Simulation summary

SrPd5Bi2, (001) film, about 12 Å thick (on the ordered crystal's own axes) / AM05 / density of states within about 0.2 eV of the Fermi energy: 0.643 states/eV per atom
tetragonal CrW₃V₄ (P4/mmm, #123), (110) surface plane, 6.4 Å thick film / HSE06 hybrid DFT / density of states within about 0.2 eV of the Fermi energy: 0.769 states/eV per atom
tetragonal Ag₂Ni₄MoTi (P4̄m2, #115) / HSE06 hybrid DFT / density of states within about 0.2 eV of the Fermi energy: 0.289 states/eV per atom / DOS spin polarization near EF: 64.27 % / maximum atom-resolved spin moment: 2.307 Bohr magnetons
Ti4VIn3 (I4/mmm), +1% uniaxial strain along [100] / HSE06 hybrid DFT / density of states within about 0.2 eV of the Fermi energy: 0.336 states/eV per atom / ΔE vs. the undeformed cell: 0.534 meV/atom / σ (uniaxial, tension positive): 0.980 GPa
C15 Ni₂Y / LDA (VWN) / density of states within about 0.2 eV of the Fermi energy: 0.509 states/eV per atom
Rh2CuAl2 (P3m1) / MS-PBEl / density of states within about 0.2 eV of the Fermi energy: 0.359 states/eV per atom
tetragonal ZnScMg₂ (I4/mmm, #139), (100) surface plane, 11.3 Å thick film / r2SCAN meta-GGA (remark: doubtful) / density of states within about 0.2 eV of the Fermi energy: 0.717 states/eV per atom
D019 Co₃Mo, ε_biax = +1% in the (0001) plane, all other strains zero / DFT-LDA / density of states within about 0.2 eV of the Fermi energy: 1.040 states/eV per atom / DOS spin polarization near EF: 0.07 % / maximum atom-resolved spin moment: 0.091 Bohr magnetons